{"compound": "monoclinic O4 Pd1 Ru1", "space_group": "P2/m, monoclinic", "method": "r²SCAN", "ρ_calc [g/cm^3]": 7.11, "energy relative to the most stable decomposition products [meV/atom]": -12, "atomisation energy per atom [eV atom⁻¹]": 4.47, "electronic DOS g(EF) [per eV per atom]": 0.12}
{"compound": "orthorhombic Al1 Pd5 Zn2", "space_group": "Pbam, orthorhombic", "method": "r²SCAN", "ΔHf [eV atom⁻¹]": -0.65}
{"compound": "InAl3As4", "space_group": "P-4m2", "method": "r²SCAN", "calculated max. energy gap near EF [eV]": 1.488, "calculated highest occupied to lowest unoccupied eigenvalue gap [eV]": 1.488}
{"compound": "tetragonal Cu2 Hg1 S4 Si1", "space_group": "I-42m, tetragonal", "method": "r²SCAN", "Cu-site Vzz [×10²¹ V/m²]": -0.49, "asymmetry parameter of the electric field gradient at Cu": 0.00, "unsigned quadrupole coupling constant (QCC) of Cu [MHz]": 2.60, "highest pure quadrupole resonance frequency of copper [MHz]": 1.30, "Si-site Vzz [×10²¹ V/m²]": -0.55, "asymmetry parameter of the electric field gradient at Si": 0.00}